crystal; symmetry; method; result
YNiGa₄ intermetallic; Cmcm; r2SCAN; "energy above hull 8 meV/atom; cohesive energy 3.92 eV/atom; states at Fermi level 0.30 per eV per atom; unenhanced Sommerfeld coefficient 4.20 mJ/(mol K²); density 7.02 g/cm³"
Ca₃AgGa₂ intermetallic; P4/mmm; r2SCAN; "energy above hull 43 meV/atom; cohesive energy 2.88 eV/atom; states at Fermi level 0.47 per eV per atom; unenhanced Sommerfeld coefficient 6.72 mJ/(mol K²); density 4.15 g/cm³"
BaPtAl₄ intermetallic; Pmma; r2SCAN; "energy above hull 54 meV/atom; cohesive energy 4.30 eV/atom; states at Fermi level 0.22 per eV per atom; unenhanced Sommerfeld coefficient 3.18 mJ/(mol K²); density 5.56 g/cm³; formation energy with spin-orbit coupling -0.616 eV/atom"
Ti₃NbZn₈ intermetallic; P3m1; r2SCAN; "energy above hull 21 meV/atom; cohesive energy 2.94 eV/atom; states at Fermi level 0.38 per eV per atom; unenhanced Sommerfeld coefficient 10.8 mJ/(mol K²); density 7.12 g/cm³"
lanthanum chromium aluminum germanide La₃CrAl₃Ge₂; P-62m; r2SCAN; "energy above hull 44 meV/atom; cohesive energy 4.39 eV/atom; states at Fermi level 0.22 per eV per atom; unenhanced Sommerfeld coefficient 4.77 mJ/(mol K²); density 5.60 g/cm³"
zirconium bismuth telluride Zr₃Bi₂Te; Cmcm; r2SCAN; "energy above hull 2 meV/atom; cohesive energy 4.65 eV/atom; states at Fermi level 0.16 per eV per atom; unenhanced Sommerfeld coefficient 2.22 mJ/(mol K²); density 9.15 g/cm³; formation energy with spin-orbit coupling -0.634 eV/atom"
LaCo2Ru; R3m; r2SCAN; "energy above hull 103 meV/atom; cohesive energy 4.94 eV/atom; states at Fermi level 0.57 per eV per atom; unenhanced Sommerfeld coefficient 5.40 mJ/(mol K²); density 7.69 g/cm³"
strontium cobalt phosphide Sr₂Co₁₂P₇; P-6; r2SCAN; "energy above hull 66 meV/atom; cohesive energy 4.53 eV/atom; states at Fermi level 0.25 per eV per atom; unenhanced Sommerfeld coefficient 12.4 mJ/(mol K²); density 7.05 g/cm³"
thallium nickel chromium sulfide TlNiCrS₃; P2₁/m; r2SCAN; "energy above hull 59 meV/atom; cohesive energy 3.86 eV/atom; states at Fermi level 0.22 per eV per atom; unenhanced Sommerfeld coefficient 3.06 mJ/(mol K²); density 5.52 g/cm³; formation energy with spin-orbit coupling -0.652 eV/atom"
barium calcium hydride Ba₃CaH₇; Cmcm; r2SCAN; "energy above hull 53 meV/atom; cohesive energy 2.80 eV/atom; states at Fermi level 0.29 per eV per atom; unenhanced Sommerfeld coefficient 7.5 mJ/(mol K²); density 3.39 g/cm³"
sodium uranium hafnium selenide Na₂UHfSe₄; P2/m; r2SCAN; "energy above hull 51 meV/atom; cohesive energy 4.51 eV/atom; states at Fermi level 0.35 per eV per atom; unenhanced Sommerfeld coefficient 6.48 mJ/(mol K²); density 6.64 g/cm³; formation energy with spin-orbit coupling -1.486 eV/atom"
silver palladium telluride AgPd₂Te₃; P-3m1; r2SCAN; "energy above hull 30 meV/atom; cohesive energy 3.25 eV/atom; states at Fermi level 0.21 per eV per atom; unenhanced Sommerfeld coefficient 2.88 mJ/(mol K²); density 8.01 g/cm³; formation energy with spin-orbit coupling -0.259 eV/atom"
Pt₄CuZn₃ intermetallic; I4/mmm; r2SCAN; "energy above hull 0.0 meV/atom; cohesive energy 4.41 eV/atom; states at Fermi level 0.26 per eV per atom; unenhanced Sommerfeld coefficient 4.96 mJ/(mol K²); density 15.46 g/cm³; formation energy with spin-orbit coupling -0.502 eV/atom"
BaIr₂Zn₂ intermetallic; I4/mmm; r2SCAN; "energy above hull 98 meV/atom; cohesive energy 4.11 eV/atom; states at Fermi level 0.20 per eV per atom; unenhanced Sommerfeld coefficient 2.30 mJ/(mol K²); density 10.78 g/cm³; formation energy with spin-orbit coupling -0.246 eV/atom"
Hf2Au6Zn; C2/m; r2SCAN; "energy above hull 19 meV/atom; cohesive energy 4.31 eV/atom; states at Fermi level 0.33 per eV per atom; unenhanced Sommerfeld coefficient 6.93 mJ/(mol K²); density 16.54 g/cm³; formation energy with spin-orbit coupling -0.480 eV/atom"
Ca₂Ni₁₂Cu₅ intermetallic; R-3m; r2SCAN; "energy above hull 59 meV/atom; cohesive energy 4.19 eV/atom; states at Fermi level 1.14 per eV per atom; unenhanced Sommerfeld coefficient 50.9 mJ/(mol K²); density 7.64 g/cm³"
Y₄Ag₂AuAl intermetallic; R-3m; r2SCAN; "energy above hull 9 meV/atom; cohesive energy 4.17 eV/atom; states at Fermi level 0.66 per eV per atom; unenhanced Sommerfeld coefficient 12.40 mJ/(mol K²); density 6.98 g/cm³; formation energy with spin-orbit coupling -0.526 eV/atom"
magnesium chromium boride MgCrB₁₄; Imma; r2SCAN; "energy above hull 68 meV/atom; cohesive energy 5.84 eV/atom; states at Fermi level 0.11 per eV per atom; unenhanced Sommerfeld coefficient 4.0 mJ/(mol K²); density 3.05 g/cm³"
Sc₄Rh₂PdGa intermetallic; R-3m; r2SCAN; "energy above hull 41 meV/atom; cohesive energy 5.14 eV/atom; states at Fermi level 0.48 per eV per atom; unenhanced Sommerfeld coefficient 8.96 mJ/(mol K²); density 6.68 g/cm³"
CaMgInGa intermetallic; F-43m; r2SCAN; "energy above hull 112 meV/atom; cohesive energy 2.60 eV/atom; states at Fermi level 0.22 per eV per atom; unenhanced Sommerfeld coefficient 2.04 mJ/(mol K²); density 4.44 g/cm³"
V₂FePt₉ intermetallic; P4/mmm; r2SCAN; "energy above hull 0.0 meV/atom; cohesive energy 5.88 eV/atom; states at Fermi level 0.71 per eV per atom; unenhanced Sommerfeld coefficient 20.2 mJ/(mol K²); density 17.94 g/cm³; formation energy with spin-orbit coupling -0.434 eV/atom"
thallium silver uranium selenide TlAgUSe₄; P-1; r²SCAN+rVV10; "energy above hull 72 meV/atom; cohesive energy 3.96 eV/atom; states at Fermi level 0.16 per eV per atom; unenhanced Sommerfeld coefficient 2.59 mJ/(mol K²); density 8.02 g/cm³; formation energy with spin-orbit coupling -0.756 eV/atom"
In6 O12 Sb1; R-3; r2SCAN; "energy above hull 68 meV/atom; cohesive energy 4.38 eV/atom; states at Fermi level 0.41 per eV per atom; unenhanced Sommerfeld coefficient 18.4 mJ/(mol K²); density 7.13 g/cm³; formation energy with spin-orbit coupling -1.690 eV/atom"
Au1 Cu1 Mg3 Y3 Zn1; P-6; r2SCAN; "energy above hull 2 meV/atom; cohesive energy 3.35 eV/atom; states at Fermi level 0.82 per eV per atom; unenhanced Sommerfeld coefficient 17.28 mJ/(mol K²); density 5.52 g/cm³; formation energy with spin-orbit coupling -0.438 eV/atom"